formula  symmetry  system  functional  remark  photodiode cut-off frequency [GHz]  quantum efficiency at a wavelength of 355 nm [%]  product of 3 dB bandwidth and QE [GHz]  J_sat [A/cm²]
orthorhombic Ga2PbO5  Cmcm, orthorhombic  wavelength: 355, thickness: 2000, diameter: 80, bias: 5, gap: HSE06, bands: semilocal, permittivity: 15  a photodiode's simulation (drift-diffusion from r2SCAN and HSE06, with an input set by hand)  with an input set by hand  6.19  100  6.19  592.8